Computed values

KSnAs(10-10)/BaSnO$_{3}$(100) heterostructure by r2SCAN+rVV10 with HSE06 band edges => VBO (KSnAs − BaSnO$_{3}$) 2.92 eV, CBO (KSnAs − BaSnO$_{3}$) 1.19 eV
rhombohedral Ga$_{2}$O$_{3}$(01-12)/SrCu$_{2}$O$_{2}$(100) heterostructure by r2SCAN+rVV10 with HSE06 band edges => VBO (Ga$_{2}$O$_{3}$ − SrCu$_{2}$O$_{2}$) -2.01 eV, CBO (Ga$_{2}$O$_{3}$ − SrCu$_{2}$O$_{2}$) -0.47 eV
Sn$_{2}$S$_{3}$(001)/BaCu$_{4}$S$_{3}$(011) heterostructure by r2SCAN+rVV10 with HSE06 band edges => VBO (Sn$_{2}$S$_{3}$ − BaCu$_{4}$S$_{3}$) -0.56 eV, CBO (Sn$_{2}$S$_{3}$ − BaCu$_{4}$S$_{3}$) -0.20 eV
Xe (100) (Fm-3m)/K2PtCl4 (001) (P4/mmm) heterostructure by r2SCAN+rVV10 with HSE06 band edges => VBO (Xe − K$_{2}$PtCl$_{4}$) -3.40 eV, CBO (Xe − K$_{2}$PtCl$_{4}$) 0.498 eV
trigonal Si$_{3}$N$_{4}$(10-10)/PbTe(110) heterostructure by r2SCAN+rVV10 with HSE06 band edges => VBO (Si$_{3}$N$_{4}$ − PbTe) -1.85 eV
MoO$_{3}$(100)/ZnSe(110) heterostructure by r2SCAN+rVV10 with HSE06 band edges => VBO (MoO$_{3}$ − ZnSe) -2.97 eV, CBO (MoO$_{3}$ − ZnSe) -2.11 eV
I-42d AgGaTe2(110) on I-42d AgAlTe2(110) by r2SCAN+rVV10 with dielectric-dependent hybrid r2SCAN band edges (remark: not checked against measurements) => VBO (AgGaTe$_{2}$ − AgAlTe$_{2}$) 0.34 eV, CBO (AgGaTe$_{2}$ − AgAlTe$_{2}$) -0.79 eV
F-43m GaN(100) on Fm-3m ScN(100) by r2SCAN+rVV10 with HSE06 band edges => VBO (GaN − ScN) -0.67 eV, CBO (GaN − ScN) 1.41 eV
Fm-3m CaS(100) on F-43m BN(100) by r2SCAN+rVV10 with HSE06 band edges => VBO (CaS − BN) -0.591 eV, CBO (CaS − BN) -2.99 eV
BaO(100)/Sm$_{2}$O$_{2}$Te(102) heterostructure by r2SCAN+rVV10 with HSE06 band edges (remark: 4f levels left out) => VBO (BaO − Sm$_{2}$O$_{2}$Te) -1.65 eV, CBO (BaO − Sm$_{2}$O$_{2}$Te) -0.446 eV
RbBr(110)/K$_{3}$P(0001) heterostructure, fit 2 by r2SCAN+rVV10 with HSE06 band edges => VBO (RbBr − K$_{3}$P) -4.35 eV, CBO (RbBr − K$_{3}$P) 0.134 eV
CaCl$_{2}$(010)/CuGaS$_{2}$(110) heterostructure by r2SCAN+rVV10 with HSE06 band edges => VBO (CaCl$_{2}$ − CuGaS$_{2}$) -2.96 eV, CBO (CaCl$_{2}$ − CuGaS$_{2}$) 1.90 eV
GaP(100)/LaN(100) heterostructure, fit 2 by r2SCAN+rVV10 with HSE06 band edges => VBO (GaP − LaN) 0.706 eV, CBO (GaP − LaN) 2.28 eV
Pmn21 Te2SO7(010) on P-3m1 CaCd2Sb2(10-11) by r2SCAN+rVV10 with HSE06 band edges => VBO (Te$_{2}$SO$_{7}$ − CaCd$_{2}$Sb$_{2}$) -4.66 eV, CBO (Te$_{2}$SO$_{7}$ − CaCd$_{2}$Sb$_{2}$) -0.409 eV
InGaAs$_{2}$(100) [zincblende (110)]/GaSb(110) heterostructure by r2SCAN+rVV10 with HSE06 band edges => VBO (InGaAs$_{2}$ − GaSb) -0.523 eV, CBO (InGaAs$_{2}$ − GaSb) -0.578 eV
AlGaAs$_{2}$(001) [zincblende (100)]/MgGeP$_{2}$(001) heterostructure by r2SCAN+rVV10 (remark: not checked against measurements) => VBO (AlGaAs$_{2}$ − MgGeP$_{2}$) 0.38 eV, CBO (AlGaAs$_{2}$ − MgGeP$_{2}$) 0.07 eV
BiNbO$_{4}$(010)/Si$_{3}$Ge(112) [diamond structure (110)] heterostructure by r2SCAN+rVV10 with HSE06 band edges => VBO (BiNbO$_{4}$ − Si$_{3}$Ge) -3.34 eV
Ga$_{2}$AsP(100) [zincblende (110)]/ZnGeAs$_{2}$(110) heterostructure by r2SCAN+rVV10 with HSE06 band edges (remark: not checked against measurements) => VBO (Ga$_{2}$AsP − ZnGeAs$_{2}$) -0.28 eV, CBO (Ga$_{2}$AsP − ZnGeAs$_{2}$) 0.46 eV
KMgF$_{3}$(100)/Sr$_{2}$TiO$_{4}$(001) heterostructure, fit 2 by r2SCAN+rVV10 with HSE06 band edges => VBO (KMgF$_{3}$ − Sr$_{2}$TiO$_{4}$) -3.67 eV, CBO (KMgF$_{3}$ − Sr$_{2}$TiO$_{4}$) 2.60 eV
SrAl$_{4}$O$_{7}$(100)/MgGeP$_{2}$(001) heterostructure by r2SCAN+rVV10 with HSE06 band edges => VBO (SrAl$_{4}$O$_{7}$ − MgGeP$_{2}$) -1.74 eV, CBO (SrAl$_{4}$O$_{7}$ − MgGeP$_{2}$) 1.77 eV
MgI$_{2}$(0001)/rhombohedral InSe(0001) heterostructure by r2SCAN+rVV10 with HSE06 band edges => VBO (MgI$_{2}$ − InSe) -1.05 eV, CBO (MgI$_{2}$ − InSe) 1.96 eV
Sc$_{2}$O$_{3}$(110)/Lu$_{2}$O$_{3}$(110) heterostructure by r2SCAN+rVV10 with HSE06 band edges => VBO (Sc$_{2}$O$_{3}$ − Lu$_{2}$O$_{3}$) 0.05 eV, CBO (Sc$_{2}$O$_{3}$ − Lu$_{2}$O$_{3}$) 0.02 eV
Ca$_{3}$PN(100)/SnTe(100) heterostructure, fit 3 by r2SCAN+rVV10 with HSE06 band edges => VBO (Ca$_{3}$PN − SnTe) -0.0773 eV, CBO (Ca$_{3}$PN − SnTe) 1.29 eV
SrTiO$_{3}$(110)/BiAlO$_{3}$(11-20) heterostructure by r2SCAN+rVV10 with HSE06 band edges => VBO (SrTiO$_{3}$ − BiAlO$_{3}$) -0.0648 eV